Calculated properties

| compound | space group | method | remark | result |
|---|---|---|---|---|
| hexagonal Mg2SSe | P6_3mc | SevenNet-l3i5 (machine-learned potential) | - | volume of the unit cell 199.9 Å³; number of formula units Z 2 |
| rhombohedral Cr9Sc2Y | R-3m | PBE | - | unit cell volume (hexagonal axes, 36 atoms) 533.9 Å³; volume per atom 14.83 Å³ |
| LaAgO3 | Pbcm | r2SCAN | - | unit cell volume 299.8 Å³; number of atoms in the cell 20 |
| rhombohedral ZnLi4N2 | R-3m | r2SCAN | - | unit cell volume (hexagonal axes, Z = 3) 214.4 Å³; volume per atom 10.21 Å³ |
| wurtzite cobalt(II) oxide | P6_3mc | r²SCAN+U | - | cell volume 47.76 Å³; number of atoms in the cell 4; volume per atom 11.94 Å³ |
| tetragonal PtBa2O2F2 | I4/mmm | PBEsol | - | unit-cell volume (Z = 2) 239.5 Å³ |
| rock-salt magnesium selenide | - | r2SCAN | - | unit-cell volume 163.4 Å³; number of formula units Z 4; volume per atom 20.42 Å³ |
| tetragonal CuCsO | I4/mmm | r2SCAN | - | unit cell volume (24 atoms) 587.4 Å³; volume per atom 24.47 Å³ |
| rhombohedral Th3La5N8 | R-3m | r2SCAN | - | unit cell volume (hexagonal axes, Z = 3) 866.9 Å³ |
| orthorhombic indium monoselenide | Pnnm | LDA | - | conventional cell volume 199.2 Å³; number of atoms in the cell 8 |
| monoclinic Pt2LiK2O6 | C2/m | r2SCAN | - | cell volume (Z = 2) 298.8 Å³ |
| tetragonal Ru2ZrGe | P4/mmm | PBEsol | - | cell volume (Z = 1) 59.94 Å³; volume per atom 14.98 Å³ |
| rock-salt gadolinium nitride | - | r2SCAN | - | unit-cell volume 123.0 Å³; number of atoms in the cell 8 |
| triclinic SnLi4SiS6 | P1 | PBEsol+D3 | - | cell volume V (12 atoms) 239.4 Å³ |
| hexagonal PdLiAs | P6_3/mmc | r2SCAN | - | cell volume (Z = 2) 90.90 Å³ |
| B2 CdCa | - | SevenNet-l3i5 (machine-learned potential) | - | volume of the unit cell (2 atoms) 57.60 Å³; volume per atom 28.80 Å³ |
| rhombohedral Pt6Ho2B | R-3m | r2SCAN | - | unit cell volume (hexagonal axes, 27 atoms) 437.1 Å³; volume per atom 16.19 Å³ |
| PbZn2SnSe4 | Pmmm | PBEsol | - | unit cell volume (Z = 1) 184.8 Å³ |
| L10 PdMn | P4/mmm | PBE | not the ground state | volume of the unit cell 30.37 Å³; number of atoms in the cell 2; volume per atom 15.19 Å³ |
| orthorhombic Cu4Bi4S9 | Pnma | r2SCAN | - | unit cell volume 1454 Å³; number of atoms in the cell 68; volume per atom 21.38 Å³ |
| Bi2Te3 | Fd-3m | r²SCAN+rVV10 | - | cell volume V (Z = 16) 3649 Å³; volume per atom 45.61 Å³ |
| rhombohedral MnKSe2 | R3m | PBE | not the ground state | unit-cell volume (hexagonal axes) 301.6 Å³; number of atoms in the cell 12; volume per atom 25.13 Å³ |
| tetragonal W2Sc3Si4 | P4_12_12 | r2SCAN | - | unit-cell volume 584.6 Å³; number of formula units Z 4 |
| Mg4Cu3Ga | P4/mmm | SevenNet-l3i5 (machine-learned potential) | - | cell volume (8 atoms) 131.9 Å³ |
| monoclinic BiLaCaSrO6 | Pc | HSE06 | - | conventional cell volume (Z = 2) 304.6 Å³ |
| TiMoGeC3 | P3m1 | PET-MAD-S 1.6 (machine-learned potential) | - | unit-cell volume (12 atoms) 151.9 Å³; volume per atom 12.66 Å³ |
| CdHgS2 | Pmc21 | PBEsol | - | unit cell volume 200.2 Å³; number of atoms in the cell 8; volume per atom 25.03 Å³ |
| monoclinic BiHfCa2O6 | C2/m | PBEsol | - | conventional cell volume (Z = 2) 273.7 Å³; volume per atom 13.69 Å³ |
| W7Re | P-4m2 | PET-MAD-S 1.6 (machine-learned potential) | - | volume of the conventional unit cell 128.1 Å³; number of formula units Z 1 |
| monoclinic Mo11RuHf6O48 | Cm | r²SCAN+rVV10 | - | unit cell volume 1977 Å³; number of formula units Z 2 |
| tetragonal AlIr2ZrY | I-4m2 | r²SCAN+rVV10 | - | unit cell volume 197.1 Å³; number of atoms in the cell 10 |
| rhombohedral Zr2NiCoO6 | R3 | PBEsol | - | unit-cell volume (hexagonal axes) 335.2 Å³; number of atoms in the cell 30; volume per atom 11.17 Å³ |